Simulation summary

| formula | space group | system | method | result |
|---|---|---|---|---|
| Li2GeSe3 | Cmc21 | temperature: 300 | DFT-r2SCAN | lattice thermal conductivity in its best direction at 300 K by the Boltzmann equation in r2SCAN 5.97 W/(m K); lattice thermal conductivity in r2SCAN at 300 K in the worst direction 1.56 W/(m K); ratio of the lattice thermal conductivity in r2SCAN at 300 K in the best direction to that in the worst 3.8; mean lattice thermal conductivity with one isotope of each element at 300 K by the Boltzmann equation in r2SCAN 3.43 W/(m K); mean width of the phonons, as a share of their frequency, in r2SCAN at 300 K 2.2 %; share of the lattice thermal conductivity that is tunnelling between modes at 300 K by the Boltzmann equation in r2SCAN 3 % |
| LaBN2 | R-3m | temperature: 300 | DFT-r2SCAN | lattice thermal conductivity in its best direction at 300 K by the Boltzmann equation in r2SCAN 18.94 W/(m K); mean lattice thermal conductivity with one isotope of each element at 300 K by the Boltzmann equation in r2SCAN 16.65 W/(m K); share of the heat-carrying phonons' scattering that is by four-phonon collisions at 300 K by the Boltzmann equation in r2SCAN 13 %; free path beyond which half of the heat is carried at 300 K by the Boltzmann equation in r2SCAN 83.2 nm |
| Hg3Se2Br2 | I213 | temperature: 300 | r²SCAN+rVV10 | lattice thermal conductivity in its best direction at 300 K by the Boltzmann equation in r2SCAN 0.47 W/(m K); lattice thermal conductivity in its worst direction at 300 K by the Boltzmann equation in r2SCAN 0.47 W/(m K); ratio of the best direction's lattice thermal conductivity to the worst's at 300 K by the Boltzmann equation in r2SCAN 1.00; mean lattice thermal conductivity with one isotope of each element at 300 K by the Boltzmann equation in r2SCAN 0.47 W/(m K); mean width of the phonons, as a share of their frequency, in r2SCAN with dispersion forces at 300 K 5.7 %; share of the lattice thermal conductivity that is tunnelling between modes in r2SCAN with dispersion forces at 300 K 22 % |
| Al2BaGe2O8 | P-31c | temperature: 300 | DFT-r2SCAN | lattice thermal conductivity in its best direction at 300 K by the Boltzmann equation in r2SCAN 4.67 W/(m K); mean lattice thermal conductivity with one isotope of each element at 300 K by the Boltzmann equation in r2SCAN 3.73 W/(m K); share of the heat-carrying phonons' scattering that is by four-phonon collisions at 300 K by the Boltzmann equation in r2SCAN 8 %; free path beyond which half of the heat is carried at 300 K by the Boltzmann equation in r2SCAN 7.1 nm |
| TiLi4O4 | Cmcm | temperature: 300 | DFT-r2SCAN | lattice thermal conductivity in its best direction at 300 K by the Boltzmann equation in r2SCAN 12.22 W/(m K); mean lattice thermal conductivity with one isotope of each element at 300 K by the Boltzmann equation in r2SCAN 10.25 W/(m K); share of the heat-carrying phonons' scattering that is by four-phonon collisions at 300 K by the Boltzmann equation in r2SCAN 8 %; free path beyond which half of the heat is carried at 300 K by the Boltzmann equation in r2SCAN 29.0 nm |
| TiGeO4 | Cmmm | temperature: 300 | DFT-r2SCAN | lattice thermal conductivity in its best direction at 300 K by the Boltzmann equation in r2SCAN 28.53 W/(m K); lattice thermal conductivity in r2SCAN at 300 K in the worst direction 13.12 W/(m K); ratio of the lattice thermal conductivity in r2SCAN at 300 K in the best direction to that in the worst 2.2; mean lattice thermal conductivity with one isotope of each element at 300 K by the Boltzmann equation in r2SCAN 19.85 W/(m K); mean width of the phonons, as a share of their frequency, at 300 K by the Boltzmann equation in r2SCAN 2.3 %; free path beyond which half of the heat is carried at 300 K by the Boltzmann equation in r2SCAN 25.5 nm |
| K2Se | Pnma | temperature: 300 | DFT-r2SCAN | lattice thermal conductivity in its best direction at 300 K by the Boltzmann equation in r2SCAN 0.69 W/(m K); lattice thermal conductivity in its worst direction at 300 K by the Boltzmann equation in r2SCAN 0.64 W/(m K); ratio of the best direction's lattice thermal conductivity to the worst's at 300 K by the Boltzmann equation in r2SCAN 1.07; mean lattice thermal conductivity with one isotope of each element at 300 K by the Boltzmann equation in r2SCAN 0.66 W/(m K); mean width of the phonons, as a share of their frequency, in r2SCAN at 300 K 5.6 %; share of the lattice thermal conductivity that is tunnelling between modes in r2SCAN at 300 K 29 % |
| Cs2BaCdSb2 | Pmc21 | temperature: 300 | r²SCAN+rVV10 | lattice thermal conductivity in its best direction at 300 K by the Boltzmann equation in r2SCAN 0.73 W/(m K); lattice thermal conductivity in its worst direction at 300 K by the Boltzmann equation in r2SCAN 0.38 W/(m K); ratio of the best direction's lattice thermal conductivity to the worst's at 300 K by the Boltzmann equation in r2SCAN 1.94; mean lattice thermal conductivity with one isotope of each element at 300 K by the Boltzmann equation in r2SCAN 0.54 W/(m K); mean width of the phonons, as a share of their frequency, in r2SCAN with dispersion forces at 300 K 3.8 %; share of the lattice thermal conductivity that is tunnelling between modes in r2SCAN with dispersion forces at 300 K 22 % |